First-principles data

r2SCAN predicts that SrCaAs2O7 in P-1, No. 2 has an ε(0) of 10.

r²SCAN and HSE06 gives antipovite (Cu5O2(PO4)2) an ε(0) of 8.

Measurements on LiTaO3 (R3c) find a static permittivity of 45 (single crystal). PBEsol gives ferroelectric LiTaO3 in R3c (remark: doubtful: two programs disagree under PBEsol) an ε(0) of 41.

r²SCAN+U and HSE06 predicts that SrNiF4 in P21/c has an ε(0) of 8.

r²SCAN+D3(BJ)-ATM predicts that RhClBr2 in C2/m has an ε(0) of 6.

r²SCANh predicts that cadmium zinc oxide (CdZn3O4) in P3m1, No. 156 has an ε(0) of 9.

r2SCAN gives K3LuV2O8 in P-3m1 an ε(0) of 14.

r²SCAN+rVV10 and HSE06 predicts that C18H10Ca2CuO14 in P-1, No. 2 has an ε(0) of 6.

r²SCAN+U and HSE06 predicts that SrV(PO4)2 in C2/m, No. 12 has an ε(0) of 18.

r²SCAN and r²SCAN+rVV10 predicts that barium strontium bismuth oxide (BaSr3Bi2O) in I4mm, No. 107 has an ε(0) of 18.

r2SCAN predicts that ThNF in R-3m has an ε(0) of 19.

r2SCAN predicts that K3H2F in Immm, No. 71 (under 1.5 GPa) has an ε(0) of 6.

r²SCAN+U+rVV10 and HSE06 gives vanadium chloride (VCl3) in P-1, No. 2 an ε(0) of 6.

r²SCAN and r²SCAN+rVV10 predicts that strontium tin phosphide (Sr5Sn2P6) in Pbam, No. 55 has an ε(0) of 16.

PBEsol predicts that KNa2PO3S in Cm (-1.5% biaxial strain in the (001) plane, other dimensions held) has an ε(0) of 7.

r2SCAN gives TiSi2O6 in C2, No. 5 an ε(0) of 5.